| Crystal | Space group | Theory | Result |
|---|---|---|---|
| lithium sulphide | P-62m | DFT-HSE06 | unit cell volume (Z = 3) 126.8 Å³ |
| RuCu3 | Pm-3m | SevenNet-0 (machine-learned potential) | unit cell volume 50.38 Å³; number of formula units Z 1; volume per atom 12.60 Å³ |
| Mn2NF | P4/nmm | DFT-r2SCAN | volume of the conventional unit cell (8 atoms) 86.64 Å³ |
| ErAG garnet | - | vdW-DF-cx | conventional cell volume 1709 Å³; number of formula units Z 8 |
| Ba2Ca2Zn2Bi3As | Cm | DFT-PBEsol | cell volume (20 atoms) 613.0 Å³; volume per atom 30.65 Å³ |
| Zr2CO | P4/mmm | DFT-PBEsol | unit-cell volume 48.77 Å³; number of atoms in the cell 4 |
| Ag2AlH5 | P4/mmm | r²SCAN+SOC | cell volume 86.60 Å³; number of formula units Z 1 |
| Cu2MnSiSe4 | I-42m | DFT-r2SCAN | unit cell volume 346.8 Å³; number of atoms in the cell 16 |
| Pb8SSe6Te | Cmmm | DFT-PBEsol | unit cell volume 916.6 Å³; number of formula units Z 2; volume per atom 28.64 Å³ |
| B2 NiMn | Pm-3m | DFT-PBE | unit cell volume 24.85 Å³; number of formula units Z 1 |
| SrCa2PbTeSe3 | Pm | DFT-HSE06 | unit cell volume 238.4 Å³; number of formula units Z 1; volume per atom 29.80 Å³ |
| Mg2HfB6 | Cmmm | DFT-r2SCAN | conventional cell volume 173.5 Å³; number of atoms in the cell 18 |